First-principles data

Q: What does HSE06 + SOC give for monoclinic In₃AsS₃ [Cm, monoclinic]?
A: The undoped electrical conductivity over relaxation time along the best-conducting direction at 900 K is 0.0049 ×10¹⁸ per Ω m s, the σ_2/τ (undoped, 900 K) is 0.0029 ×10¹⁸ per Ω m s and the undoped electrical conductivity over relaxation time along the third principal axis at 900 K is 0.0021 ×10¹⁸ per Ω m s.

Task: estimate the HSE06 + SOC result for rhombohedral GaTe [R3̄m, rhombohedral].
Answer: ratio of electrical conductivity to relaxation time at 600 K without doping 0.0051 ×10¹⁸ per Ω m s and ratio of electrical conductivity to relaxation time at 900 K without doping 0.087 ×10¹⁸ per Ω m s

Q: What does r2SCAN + SOC give for monoclinic Sr₃Si₂As₄ [C2/c, monoclinic] (remark: The undoped crystal's own electrons and holes change the coefficient by 10 μV/K or more up to 10¹⁸ per cm³ at 900 K, and the second set's often at heavier doping and lower temperature too. Those values hang on the gap, and on giving electrons and holes the same relaxation time. r2SCAN usually makes a gap too narrow. HSE06 gives these bands a gap of 1.47 eV)?
A: The ratio of electrical conductivity to relaxation time at 600 K without doping is 6.7e-05 ×10¹⁸ per Ω m s and the ratio of electrical conductivity to relaxation time at 900 K without doping is 0.0065 ×10¹⁸ per Ω m s.

Task: estimate the r2SCAN + SOC result for monoclinic Ag₂InGaTe₂Se₂ [C2, monoclinic] (remark: The undoped crystal's own electrons and holes change the coefficient by 10 μV/K or more up to 10¹⁸ per cm³ at 600 K and up to 10¹⁹ at 900 K, and the second set's often at heavier doping and lower temperature too. Those values, of which some even have their sign reversed, hang on the gap, and on giving electrons and holes the same relaxation time. r2SCAN usually makes a gap too narrow. HSE06 gives these bands a gap of 0.99 eV).
Answer: undoped electrical conductivity over relaxation time along the best-conducting direction at 300 K 2.7e-05 ×10¹⁸ per Ω m s, undoped electrical conductivity over relaxation time along the best-conducting direction at 600 K 0.017 ×10¹⁸ per Ω m s, undoped electrical conductivity over relaxation time along the best-conducting direction at 900 K 0.18 ×10¹⁸ per Ω m s, σ_2/τ (undoped, 300 K) 2.7e-05 ×10¹⁸ per Ω m s, σ_2/τ (undoped, 600 K) 0.017 ×10¹⁸ per Ω m s and σ_2/τ (undoped, 900 K) 0.18 ×10¹⁸ per Ω m s

Task: estimate the r2SCAN + SOC result for beta-Cd₃TeO₆ (remark: The undoped crystal's own electrons and holes change the coefficient by 10 μV/K or more up to 10¹⁸ per cm³ at 900 K, and the second set's often at heavier doping and lower temperature too. Those values hang on the gap, and on giving electrons and holes the same relaxation time. r2SCAN usually makes a gap too narrow. HSE06 gives these bands a gap of 2.44 eV).
Answer: intrinsic a-axis conductivity per unit relaxation time (σ_a/τ) at T = 900 K 0.0036 ×10¹⁸ per Ω m s and ratio of c-axis electrical conductivity to relaxation time at 900 K without doping 0.0034 ×10¹⁸ per Ω m s

Task: estimate the HSE06 + SOC result for monoclinic Hf₂TiNi₂Pd₂As₄ [Pm, monoclinic].
Answer: undoped electrical conductivity over relaxation time along the best-conducting direction at 300 K 25 ×10¹⁸ per Ω m s, undoped electrical conductivity over relaxation time along the best-conducting direction at 600 K 29 ×10¹⁸ per Ω m s, undoped electrical conductivity over relaxation time along the best-conducting direction at 900 K 34 ×10¹⁸ per Ω m s, σ_2/τ (undoped, 300 K) 14 ×10¹⁸ per Ω m s, σ_2/τ (undoped, 600 K) 16 ×10¹⁸ per Ω m s and σ_2/τ (undoped, 900 K) 20 ×10¹⁸ per Ω m s

Q: What does HSE06 + SOC give for tetragonal ZnGa₂SiAs₄ [I4̄2m, tetragonal]?
A: The ratio of electrical conductivity to relaxation time at 900 K without doping is 0.00033 ×10¹⁸ per Ω m s.

Q: What does r2SCAN + SOC give for monoclinic Zn₂Sn₂SbAs₃ [C2, monoclinic] (remark: The undoped crystal's own electrons and holes change the coefficient by 10 μV/K or more up to 10¹⁸ per cm³ at 300 K, up to 10¹⁹ at 600 K and up to 10¹⁹ at 900 K, and the second set's often at heavier doping and lower temperature too. Those values, of which some even have their sign reversed, hang on the gap, and on giving electrons and holes the same relaxation time. r2SCAN usually makes a gap too narrow. HSE06 gives these bands a gap of 0.46 eV)?
A: The undoped electrical conductivity over relaxation time along the best-conducting direction at 300 K is 0.13 ×10¹⁸ per Ω m s, the undoped electrical conductivity over relaxation time along the best-conducting direction at 600 K is 0.69 ×10¹⁸ per Ω m s, the undoped electrical conductivity over relaxation time along the best-conducting direction at 900 K is 1.6 ×10¹⁸ per Ω m s, the σ_2/τ (undoped, 300 K) is 0.093 ×10¹⁸ per Ω m s, the σ_2/τ (undoped, 600 K) is 0.51 ×10¹⁸ per Ω m s and the σ_2/τ (undoped, 900 K) is 1.3 ×10¹⁸ per Ω m s.

Task: estimate the r2SCAN + SOC result for orthorhombic AgInTeSe [I2₁2₁2₁, orthorhombic] (remark: The undoped crystal's own electrons and holes change the coefficient by 10 μV/K or more up to 10¹⁸ per cm³ at 600 K and up to 10¹⁹ at 900 K, and the second set's often at heavier doping and lower temperature too. Those values, of which some even have their sign reversed, hang on the gap, and on giving electrons and holes the same relaxation time. r2SCAN usually makes a gap too narrow. HSE06 gives these bands a gap of 0.81 eV).
Answer: ratio of electrical conductivity to relaxation time at 300 K without doping 0.00075 ×10¹⁸ per Ω m s, ratio of electrical conductivity to relaxation time at 600 K without doping 0.081 ×10¹⁸ per Ω m s and ratio of electrical conductivity to relaxation time at 900 K without doping 0.47 ×10¹⁸ per Ω m s

Q: What does HSE06 + SOC give for tetragonal ordered CdTe₀.₅Se₀.₅ [I4̄2d, tetragonal]?
A: The ratio of electrical conductivity to relaxation time at 900 K without doping is 0.0016 ×10¹⁸ per Ω m s.

Task: estimate the r2SCAN + SOC result for trigonal Sr₅Bi₂Te₂S₆ [P3̄m1, trigonal] (remark: The undoped crystal's own electrons and holes change the coefficient by 10 μV/K or more up to 10¹⁸ per cm³ at 600 K and up to 10¹⁹ at 900 K, and the second set's often at heavier doping and lower temperature too. Those values, of which some even have their sign reversed, hang on the gap, and on giving electrons and holes the same relaxation time. r2SCAN usually makes a gap too narrow. HSE06 gives these bands a gap of 0.61 eV).
Answer: ratio of electrical conductivity to relaxation time at 300 K without doping 0.00014 ×10¹⁸ per Ω m s, ratio of electrical conductivity to relaxation time at 600 K without doping 0.028 ×10¹⁸ per Ω m s and ratio of electrical conductivity to relaxation time at 900 K without doping 0.18 ×10¹⁸ per Ω m s

Task: estimate the r2SCAN + SOC result for rhombohedral ordered Ba₃As₀.₅P₁.₅ [R3, rhombohedral] (remark: The undoped crystal's own electrons and holes change the coefficient by 10 μV/K or more up to 10¹⁸ per cm³ at 900 K, and the second set's often at heavier doping and lower temperature too. Those values hang on the gap, and on giving electrons and holes the same relaxation time. r2SCAN usually makes a gap too narrow. HSE06 gives these bands a gap of 1.43 eV).
Answer: intrinsic a-axis conductivity per unit relaxation time (σ_a/τ) at T = 900 K 0.010 ×10¹⁸ per Ω m s and ratio of c-axis electrical conductivity to relaxation time at 900 K without doping 0.017 ×10¹⁸ per Ω m s

Task: estimate the HSE06 + SOC result for RuBr3 [Pmmn].
Answer: ratio of electrical conductivity to relaxation time at 600 K without doping 0.00044 ×10¹⁸ per Ω m s and ratio of electrical conductivity to relaxation time at 900 K without doping 0.023 ×10¹⁸ per Ω m s

Task: estimate the r2SCAN + SOC result for cubic Pt₃Bi₂Se₂ [I2₁3, cubic] (remark: The undoped crystal's own electrons and holes change the coefficient by 10 μV/K or more up to 10²¹ per cm³ at 300 K, up to 10²¹ at 600 K and up to 10²¹ at 900 K, and the second set's often at heavier doping and lower temperature too. Those values, of which some even have their sign reversed, hang on the overlap, and on giving electrons and holes the same relaxation time. r2SCAN can close a real gap. HSE06 gives these bands no gap).
Answer: ratio of electrical conductivity to relaxation time at 300 K without doping 140 ×10¹⁸ per Ω m s, ratio of electrical conductivity to relaxation time at 600 K without doping 140 ×10¹⁸ per Ω m s and ratio of electrical conductivity to relaxation time at 900 K without doping 140 ×10¹⁸ per Ω m s

Q: What does r2SCAN + SOC give for CdSiP₂ chalcopyrite?
A: The ratio of electrical conductivity to relaxation time at 900 K without doping is 0.00028 ×10¹⁸ per Ω m s.

Q: What does HSE06 + SOC give for chalcopyrite BeSnAs2 [I-42d]?
A: The ratio of electrical conductivity to relaxation time at 600 K without doping is 3.4e-05 ×10¹⁸ per Ω m s and the ratio of electrical conductivity to relaxation time at 900 K without doping is 0.0038 ×10¹⁸ per Ω m s.